Measured properties

[experimental] Sb4Te3 (laitakarite type, R-3m, hexagonal axes, Z = 3): conventional cell volume = 653 Å³